Calculated properties

* KAgPuBr5 (potassium silver plutonium bromide) (No. 15): r2SCAN+rVV10 energy offset ΔE to the next same-spin valence band 0.00 eV, separation of the valence-band edges of the two spin channels 1.09 eV
* HfPd2Pt6 intermetallic (No. 193): r2SCAN atomic volume 15.6 Å^3/atom
* Li2MnHf2Se6 (lithium manganese hafnium selenide) (No. 12): r2SCAN with spin–orbit coupling anisotropy constant K 0.012 MJ/m³, MCA energy 0.018 meV per magnetic atom
* MgCu4Tl (F-43m): PET-OMat-S (machine-learned potential) isotropic aggregate V_P 3.720 km s⁻¹, speed of sound (shear waves, polycrystal) 1.836 km s⁻¹, θ_D^el 248.5 K
* IrCoPbO6 (iridium cobalt lead oxide) (No. 149), neutral oxygen interstitial (O_i), 27-atom cell: HSE06 (remark: doubtful: the cells may be in different spin or electronic states, so their differences needn't come from the stated change) net μ_spin per cell 6.324 μ_B
* MoMnAl intermetallic (No. 107): r2SCAN atomic volume 14.4 Å^3/atom
* BaZn3Sn4O12 (barium zinc tin oxide) (No. 204), lithium incorporated on the zinc sublattice (Li_Zn): r2SCAN with HSE06 band edges number of unpaired electrons in the +1 charge state 0.00, number of unpaired electrons in the 0 charge state 1, number of unpaired electrons in the -1 charge state 0.00
* C19H14N2 (No. 2): r2SCAN+rVV10 effective mass of electrons at an angle of 8° to the crystallographic a axis 1.6 m₀, electron effective mass along a direction 20° from the reciprocal axis c* 4.2 m₀, effective mass of electrons at an angle of 17° to [011] 18 m₀
* Ca5P8 (calcium phosphide) (No. 12): r2SCAN G 41.6 GPa, modulus of elasticity 100 GPa, Poisson coefficient 0.20, D_calc 2.54 g/cc, hydrostatic bulk modulus 56.3 GPa, universal anisotropic index 0.24
* MgAg4Ga intermetallic (No. 123): r2SCAN average Bader volume per Mg atom 6.2 Å³, average Bader volume per Ag atom 20.6 Å³, average Bader volume per Ga atom 15.7 Å³
* cubic Lu2O3(110)/fcc Ag(110) interface: r2SCAN+rVV10 (remark: an idealized interface; this method failed its lab check) inverse interface capacitance 1/C_i (ions frozen) 1.0 m²/F, clamped-ion equivalent oxide thickness change ΔEOT 0.3 Å
* Ba5Pt2Sn intermetallic (No. 140): r2SCAN formation energy from the elements -0.76 eV per atom